First-principles data

formula & space group & theory & result \\
\hline
HfCoRuGa & F-43m & r²SCAN & occupation n_5d per Hf atom 3.0; centroid of the occupied Hf 5d PDOS (EF = 0) -3.13 eV; occupation n_3d per Co atom 7.9; centroid of the occupied Co 3d PDOS (EF = 0) -1.97 eV; occupation n_4d per Ru atom 7.5; centroid of the occupied Ru 4d PDOS (EF = 0) -2.71 eV \\
Ag5InSn2 & I4/mmm & r²SCAN & occupation n_4d per Ag atom 9.8; centroid of the occupied Ag 4d PDOS (EF = 0) -5.09 eV; occupation n_5s per In atom 1.3; centroid of the occupied In 5s PDOS (EF = 0) -5.97 eV; occupation n_5p per In atom 2.3; centroid of the occupied In 5p PDOS (EF = 0) -4.13 eV \\
YIrPdGe2 & I-4m2 & r²SCAN & occupation n_4s per Ge atom 1.3; centroid of the occupied Ge 4s PDOS (EF = 0) -9.88 eV; occupation n_4p per Ge atom 2.9; centroid of the occupied Ge 4p PDOS (EF = 0) -4.20 eV \\
ScHfZn & I4mm & r²SCAN & occupation n_3d per Sc atom 2.0; centroid of the occupied Sc 3d PDOS (EF = 0) -1.07 eV; occupation n_5d per Hf atom 3.4; centroid of the occupied Hf 5d PDOS (EF = 0) -1.28 eV; occupation n_3d per Zn atom 9.9; centroid of the occupied Zn 3d PDOS (EF = 0) -7.18 eV \\